Calculated properties

PBEsol+DMFT predicts that Sc$_{4}$FeZn$_{3}$ (space group P4/mmm) has a coefficient of the T-linear term in the electronic heat capacity of 14.112 mJ/(mol K²).

In the lab, unstrained Ti2AlC (MAX phase, P63/mmc) shows a Sommerfeld coefficient of 4.6 mJ/(mol K²) (low-temperature heat capacity). PBEsol+DMFT predicts that Ti$_{2}$AlC (space group R$\bar{3}$m) (biaxial ε$_{∥}$ = -1.5%, (11$\bar{2}$0) plane) has a coefficient of the T-linear term in the electronic heat capacity of 3.548 mJ/(mol K²).

PBEsol+DMFT gives TiNb$_{2}$Al (space group P4$_{2}$/mmc) a coefficient of the T-linear term in the electronic heat capacity of 14.468 mJ/(mol K²).

PBEsol+DMFT predicts that Hf$_{2}$V$_{4}$AsP (space group C2/m) (m/n superlattice, m = 2, n = 2) has a coefficient of the T-linear term in the electronic heat capacity of 12.976 mJ/(mol K²).

Experimentally, MnSi (B20, P213) at ambient pressure has a Sommerfeld coefficient of 36.8 mJ/(mol K²) (polycrystal, magnetically ordered state, zero field, relaxation calorimetry). PBEsol+DMFT gives B20 MnSi (space group P213) (at 10 GPa) a coefficient of the T-linear term in the electronic heat capacity of 9.128 mJ/(mol K²).

PBEsol+DMFT gives LaPd$_{2}$In (space group R$\bar{3}$m) a coefficient of the T-linear term in the electronic heat capacity of 5.152 mJ/(mol K²).

PBEsol+DMFT predicts that Au$_{2}$NiIn (space group I$\bar{4}$m2) has a coefficient of the T-linear term in the electronic heat capacity of 7.532 mJ/(mol K²).

PBEsol+DMFT gives Co2NiGa (space group P4/mmm) (on the lattice of Pt2NiGa) a coefficient of the T-linear term in the electronic heat capacity of 122.24 mJ/(mol K²).

PBEsol+DMFT gives Ni$_{2}$SnSb (space group P$\bar{6}$m2) (biaxial ε$_{∥}$ = -1.2%, (0001) plane) a coefficient of the T-linear term in the electronic heat capacity of 6.064 mJ/(mol K²).

PBEsol+DMFT predicts that the (100) facet of LuFe$_{2}$Si$_{2}$ (space group I4/mmm) (slab thickness = 5.8 Å) has a coefficient of the T-linear term in the electronic heat capacity of 31.895 mJ/(mol K²).

PBEsol+DMFT predicts that ZrTiC$_{2}$ (space group P$\bar{3}$m1) has a coefficient of the T-linear term in the electronic heat capacity of 1.568 mJ/(mol K²).

PBEsol+DMFT predicts that AlTiTa (space group P4/nmm) has a coefficient of the T-linear term in the electronic heat capacity of 7.428 mJ/(mol K²).

PBEsol+DMFT predicts that the (010) facet of Ni$_{2}$VP$_{3}$ (space group Pmc2$_{1}$) (slab thickness = 8.6 Å) has a coefficient of the T-linear term in the electronic heat capacity of 29.118 mJ/(mol K²).

PBEsol+DMFT gives Na$_{2}$CuSnCl$_{6}$ (space group R3) (P = 1 GPa) a coefficient of the T-linear term in the electronic heat capacity of 7.46 mJ/(mol K²).

PBEsol+DMFT gives GaVSe$_{4}$ (space group Pnc2) a coefficient of the T-linear term in the electronic heat capacity of 7.380 mJ/(mol K²).

PBEsol+DMFT gives ScNi$_{2}$B$_{2}$C (scandium nickel borocarbide) (space group I4/mmm) a coefficient of the T-linear term in the electronic heat capacity of 9.990 mJ/(mol K²).